Simulation summary

orthorhombic YCu5O8Cl (Immm), element: Li by the filling of voids (a learned potential's choice of filling) → number of Li atoms inserted per formula unit 1